Computed values

- Ag2Ga2TeS3 in No. 5: r2SCAN+rVV10 magnetic moment 0.00 μB per formula unit
- Mn3CdTeO8 in Fdd2: PBE+U magnetic moment per formula unit 0.00 μB